With OFR2, we obtain for A15 Ti3Pd a cell volume V (8 atoms) of 126.1 Å³ and a volume per atom of 15.76 Å³.
Calculations on cubic MgTi2O4 with PET-OMat-S (machine-learned potential) yield a unit cell volume (56 atoms) of 625.2 Å³.
Calculations on C7H3F2As in P21/m with rVV10 yield a volume of the unit cell of 340.3 Å³ and a number of formula units Z of 2.
Calculations on berlinite (aluminium orthophosphate) with MACE-MPA-0 (machine-learned potential) yield a unit-cell volume (Z = 3) of 251.2 Å³.
Calculations on ErMg2SeS2 in P-3m1 with DFT-r2SCAN yield a volume of the unit cell of 116.5 Å³ and a number of atoms in the cell of 6.
Calculations on CsKGe2Br6 in Pm with PET-OMAD-S (machine-learned potential) yield a unit cell volume of 344.2 Å³ and a number of formula units Z of 1.
With DFT-PBE, we obtain for ilmenite-type MgSnO3 in R-3 a volume of the unit cell (hexagonal axes, 30 atoms) of 351.4 Å³ and a volume per atom of 11.71 Å³.
With DFT-PBEsol, we obtain for KSn3Te4 in Cmmm a conventional cell volume of 513.4 Å³, a number of atoms in the cell of 16 and a volume per atom of 32.09 Å³.
Calculations on Ba3FeMoO7 in I4mm with r²SCAN+U yield a unit cell volume of 357.4 Å³, a number of formula units Z of 2 and a volume per atom of 14.89 Å³.
Calculations on HgSiS in Pmn21 with DFT-HSE06 (remark: doubtful: it relaxed to a cell whose proportions differ from the given one's by over 8%) yield a cell volume (Z = 2) of 144.9 Å³.
Calculations on TiV3C2N2 in P-6m2 with DFT-PBEsol yield a unit-cell volume (8 atoms) of 72.93 Å³.
With OFR2, we obtain for Ta4NbV3Fe4 in P2/m a cell volume (12 atoms) of 167.1 Å³.
Calculations on In in R-3m with PET-MAD-S 1.6 (machine-learned potential) yield a unit cell volume (hexagonal axes) of 234.7 Å³ and a number of atoms in the cell of 9.
Calculations on GaNbO4 (gallium orthoniobate) in C2/m with PET-OMat-S (machine-learned potential) yield a unit cell volume of 312.9 Å³ and a number of atoms in the cell of 24.
With DFT-r2SCAN, we obtain for Y2Zr3Ga4 in P21/c a unit cell volume of 391.3 Å³, a number of atoms in the cell of 18 and a volume per atom of 21.74 Å³.
Calculations on L12 FePd3 in Pm-3m with DFT-PBE yield a unit-cell volume of 58.77 Å³ and a number of atoms in the cell of 4.